Simulation summary

Ag$_{2}$Ca$_{2}$In$_{3}$ (C2/m) | r²SCAN | ε″ (interband, 0.5 eV) 82 | ε″ (interband, 0.75 eV) 53 | ε″ (interband, 1 eV) 35 | ε″ (interband, 1.25 eV) 28 | ε″ (interband, 1.5 eV) 25 | ε″ (interband, 2 eV) 17
CdO$_{4}$PbZn (Imma) | HSE06 | calculated min. direct gap 1.21 eV | calculated electronic band gap E$_{g}$ with SOC included 1.22 eV | calculated lowest direct bandgap including spin-orbit interaction 1.22 eV
LiO$_{7}$P$_{2}$Sc (P2$_{1}$) | r²SCAN (remark: signs depend on the cell's orientation) | d16 coefficient for second-harmonic generation 0.74 pm/V | d22 coefficient for second-harmonic generation -0.72 pm/V | d14 coefficient for second-harmonic generation 0.37 pm/V | d23 coefficient for second-harmonic generation -0.31 pm/V
rock-salt NaF (Fm-3m) | MS2 | polycrystalline shear modulus G 33.6 GPa | orientation-averaged Young's modulus 82.7 GPa | isotropic Poisson's ratio 0.232 | elastic stiffness constant C$_{11}$ 110 GPa | elastic stiffness constant C$_{12}$ 22.2 GPa | elastic stiffness constant C$_{13}$ 22.2 GPa; vs expt.: shear modulus = 31 GPa (rocksalt), Young's modulus = 76 GPa, Poisson's ratio = 0.24 (cubic, polycrystal, 293 K), C11 = 97 GPa (NaCl type, single crystal, 300 K), C12 = 24.4 GPa (rock-salt)
CGa$_{2}$Y$_{4}$ (I4/mmm) | r²SCAN | CIELAB lightness L* 76 | a* (CIELAB colour) 3 | CIELAB b* 2 | C*$_{ab}$ 4
Co$_{2}$Li (Fd$\bar{3}$m) | r²SCAN | net magnetization 1.12 μ_B/atom
Cu$_{4}$ScY$_{3}$ (P4/mmm) | r²SCAN | N(E$_{F}$) 0.56 per eV per atom
CuMg$_{3}$Rh$_{2}$ (P4/mmm) | HSE06 | minimum optical phonon frequency ω$_{min}$ at the Γ point (imaginary modes negative) 101.6 1/cm
Ag$_{2}$Hg$_{2}$O$_{12}$Te$_{3}$ (P2$_{1}$/c) | r²SCAN | EFG tensor eigenvalue V$_{zz}$ for Ag -4.63 ×10²¹ V/m² | η of the EFG at Ag 0.52
CoPdTa (C2/m) | r²SCAN | ρ × λ (worst axis) 32.9 ×10⁻¹⁶ Ω m²
a-Al$_{2}$O$_{3}$-SiO$_{2}$-B$_{2}$O$_{3}$ (molar ratio 35.5:55.1:9.4) | r²SCAN (remark: a learned potential made the glass) | static dielectric constant 5.701
BeCr$_{2}$O$_{4}$ (Pnma) | r²SCAN+U | mass per unit volume 4.63 g/cm3 | energy relative to competing phases -15 meV atom⁻¹; vs expt.: density = 4420 kg/m³
hexagonal O$_{8}$U$_{3}$, started as P-62m | HSE06 (remark: doubtful: it includes the strain energy of another functional's geometry) | structural energy difference relative to the Cmmm form 42.54 meV atom⁻¹
Ba$_{3}$O$_{8}$P$_{2}$ (R$\bar{3}$m), Na atom occupying a Ba lattice site, site 6c at 0 0 0.21 | r²SCAN with HSE06 band edges | acceptor ionization energy (-1/0) 1.24 eV | (-1/0) defect level below the bottom of the conduction band 5.76 eV
HfRhGa2 (Cmcm) | r²SCAN | λ at the reflectance dip 510 nm | reflectance R(λ$_{dip}$) 44 %
PdSnF6 (R-3), (01-12) surface | r²SCAN | bond length of adsorbed CO 1.125 angstrom
CoCuF$_{7}$ (Imma) | r²SCAN+U | mean Cu on-site force constant 379 N/m | mean Co on-site force constant 543 N/m | mean F on-site force constant 147 N/m
EuO$_{6}$RhSr$_{3}$(10$\bar{1}$1) (R$\bar{3}$c), O termination above SrEu, from the bulk band edges | r²SCAN | surface EA 2.28 eV
Fe7Al3 (C2/m) | r²SCAN | magnetisation μ$_{0M}$ 1.62 T | spin polarization ratio at the Fermi level -11 %
Sc4MgPdAl2 (R-3m) | r²SCAN | EFG tensor eigenvalue V$_{zz}$ for Mg -0.49 ×10²¹ V/m² | η of the EFG at Mg 0.00 | size of the Mg NMR quadrupolar coupling C$_{Q}$ 2.34 MHz | highest NQR transition frequency for Mg 0.703 MHz | EFG tensor eigenvalue V$_{zz}$ for Pd 4.92 ×10²¹ V/m² | η of the EFG at Pd 0.00
Ag$_{2}$CaS$_{4}$Ti (I$\bar{4}$2m) | r²SCAN | E_above_hull 69 meV atom⁻¹ | cohesive energy 4.20 eV atom⁻¹ | mass per unit volume 3.70 g/cm3
Bi2Cu2InO4Se2 (I4/mmm) | r²SCAN+rVV10 | N(E$_{F}$) 0.19 per eV per atom
SbS2 (C2/m) | r²SCAN+rVV10+SOC | average volume per atom 23.3 Å³/atom
BrHMnO (Cmc2$_{1}$) | GW (G₀W₀@r²SCAN) | calculated band gap E$_{g}$ 4.17 eV
CuSbTe$_{3}$ (P2$_{1}$/m) | r²SCAN+rVV10 | work function W of the 2D sheet 4.32 eV | layer thickness z$_{max}$ − z$_{min}$ from atomic coordinates 3.31 angstrom | bulk interlayer spacing 6.05 angstrom | shortest interatomic distance between layers 3.45 angstrom
Al$_{2}$HfN (Immm) | r²SCAN | formation energy -0.60 eV atom⁻¹
GaN$_{4}$Ti$_{8}$ (I4/m) | r²SCAN | average volume per atom 12.5 Å³/atom
Ge$_{2}$SiSn (I$\bar{4}$2d) | HSE06 | formation energy 0.04 eV atom⁻¹
Ag4ZnIn2 (C2/m) | r²SCAN | bare Drude plasma energy 6.79 eV | smallest principal Drude plasma energy ħω_p 5.63 eV | energy of the lowest plasmon mode 10.22 eV | quasi-static Q$_{LSPR}$ (−ε$_{1}$/ε$_{2}$) at 633 nm 1.0 | fraction of incident sunlight absorbed by an opaque specimen 21 % | visible light transmittance of a 10 nm film 21 %
I$\bar{4}$ ZnAl$_{2}$Se$_{4}$(001) grown on P4$_{2}$/nmc HfO$_{2}$(001) | r²SCAN+rVV10 | ideal work of separation 0.88 J m⁻² | minimum interfacial distance 1.77 angstrom | interfacial dipole shift 0.82 eV
Al$_{4}$As$_{4}$CdSe (R3m), p-type conduction | r²SCAN+SOC | S at carrier concentration 1e+18 cm⁻³ and T = 600 K 579 μV K⁻¹ | S at carrier concentration 1e+19 cm⁻³ and T = 600 K 384 μV K⁻¹ | S at carrier concentration 1e+20 cm⁻³ and T = 600 K 210 μV K⁻¹ | S at carrier concentration 1e+21 cm⁻³ and T = 600 K 97 μV K⁻¹
Al$_{2}$AsIn$_{4}$P$_{5}$ (P3m1) | SevenNet-0+D3(BJ) (machine-learned potential) | minimum optical phonon frequency ω$_{min}$ at the Γ point (imaginary modes negative) 33.60 1/cm